Calculated properties

Nb3Ge2 [P4/mbm] was studied in DFT-r2SCAN, where its G equals 96 GPa and its Young's modulus (Y) equals 245 GPa.
Ni4PtAl5 [P4/mmm] was studied in DFT-r2SCAN, where its formation energy from the elements equals -0.73 eV/atom.
Sc2PdAu [Fm-3m] was studied in DFT-r2SCAN, where its G equals 36.3 GPa, its Young's modulus (Y) equals 98.9 GPa, its Poisson coefficient equals 0.36, its mass per unit volume equals 8.76 g/cm^3, its incompressibility K equals 120 GPa and its universal elastic anisotropy (AU) equals 0.14.
Na2MnSnO4 [P2/m] (spins alternating (010) planes) was studied in DFT-HSE06, where its calculated electronic band gap equals 1.80 eV.